With PBEsol on HSE06 bands, we obtain for electron carriers in chalcopyrite copper aluminum sulfide an all-valley density-of-states mass m_DOS at 300 K of 0.56 m₀, an effective DOS N_eff (T = 300 K) of 1.0 ×10¹⁹ per cm³, a calculated Seebeck coefficient S at 300 K and 1 × 10¹⁸ cm⁻³ of -370 μV K⁻¹, a modeled maximum power factor at 300 K of 16 μW/(cm K²), an optical permittivity ε_opt of 5.60 and an ε_s of 7.5.